First-principles data

MnP-type GePd by GGA-PBE → unit cell volume (8 atoms) 132.4 Å³, volume per atom 16.55 Å³
AsFSrZn (P4/nmm) by PET-MAD-S 1.6 (machine-learned potential) → volume of the conventional unit cell (8 atoms) 153.6 Å³
chalcopyrite CuInS2 by r²SCAN → volume of the conventional unit cell (16 atoms) 339.4 Å³
lanthanum gallium telluride (La2GaTe) (Cmcm) by HSE → unit-cell volume (Z = 4) 501.5 Å³
cubic antiperovskite NSbSr3 by r²SCAN+rVV10 → cell volume V (5 atoms) 137.6 Å³, volume per atom 27.52 Å³
intermetallic CeOsZn11 (C2/m) by GGA-PBE → cell volume 418.9 Å³, number of formula units Z 2
zirconium nitride (Zr3N4) (Pnma) by Hartree-Fock+SOC → cell volume 359.5 Å³, number of atoms in the cell 28
Rb2CrCl4 (I4/mmm) by HSE → unit cell volume 421.6 Å³, number of formula units Z 2
α′-Ag3In (Pm-3m) by optB88-vdW → volume of the unit cell (4 atoms) 76.59 Å³, volume per atom 19.15 Å³
Tl2Pb3ZrSe6 (C2/m) by r²SCAN+rVV10 → volume of the unit cell 685.0 Å³, number of formula units Z 2
Mg2CdZnTe4 (Pm) by GGA-PBE → conventional cell volume 269.1 Å³, number of atoms in the cell 8
yttrium niobium oxide (Y2Nb2O7) (I41md) by r²SCAN → unit-cell volume 540.3 Å³, number of atoms in the cell 44
MgN31Pm31S (I4mm) by r²SCAN → conventional cell volume (Z = 2) 2132 Å³, volume per atom 16.66 Å³
Ge2SeS (R3m) by r²SCAN+rVV10 → unit cell volume (hexagonal axes) 260.6 Å³, number of formula units Z 3, volume per atom 21.72 Å³
MgBeGeSiAs4 (I-4) by HSE → volume of the unit cell 346.3 Å³, number of atoms in the cell 16
AlInSc2O6 (R3) by SevenNet-l3i5 (machine-learned potential) → unit cell volume (hexagonal axes) 340.4 Å³, number of atoms in the cell 30, volume per atom 11.35 Å³
AgAs2In3Te2 (C2) by HSE06+D3 → cell volume V (Z = 2) 476.5 Å³
sodium palladium antimonide (NaPdSb) (P63/mmc) by GGA-PBEsol → conventional cell volume 116.1 Å³, number of formula units Z 2, volume per atom 19.36 Å³
intermetallic Au2Cu (P63/mmc) by GGA-PBEsol → volume of the conventional unit cell (Z = 2) 91.97 Å³
intermetallic TaRuIrCo (Pmmm) by GGA-PBEsol → cell volume (Z = 1) 54.43 Å³
silver lead sulfide (Ag2PbS3) (Cmc21) by vdW-DF3-opt2 → cell volume V (Z = 4) 609.2 Å³
titanium molybdenum nitride (Ti3MoN4) (Pm-3m) by r²SCAN → volume of the conventional unit cell (8 atoms) 77.04 Å³, volume per atom 9.630 Å³
CdSc(CO3)2 (R-3) by r²SCAN → volume of the conventional unit cell (hexagonal axes) 375.3 Å³, number of atoms in the cell 30
ordered In0.5Al0.5P (I-42d) by r²SCAN0 → cell volume (16 atoms) 361.9 Å³
sodium titanium sulfide (NaTiS2) (P-3m1) by revTPSS → unit cell volume (4 atoms) 71.99 Å³
intermetallic YAg (R-3m) by PET-OMAD-S (machine-learned potential) → unit cell volume (hexagonal axes) 137.7 Å³, number of formula units Z 3
Zr4InGeN2 (P-6m2) by vdW-DF3-opt2 → conventional cell volume 132.2 Å³, number of formula units Z 1
Mn2ZnGa (P4/mmm) by PET-OMat-S (machine-learned potential) → unit cell volume 54.02 Å³, number of atoms in the cell 4
B2 YZn (Pm-3m) by r²SCAN → cell volume 45.23 Å³, number of atoms in the cell 2, volume per atom 22.62 Å³
B6InP7 (Imm2) by r²SCAN → conventional cell volume (Z = 2) 368.5 Å³, volume per atom 13.16 Å³
C4H10N4O2 (P21/c) by rVV10 → unit cell volume (Z = 2) 319.5 Å³
intermetallic ZrMoGa3 (C2) by r²SCAN → cell volume 325.0 Å³, number of atoms in the cell 20, volume per atom 16.25 Å³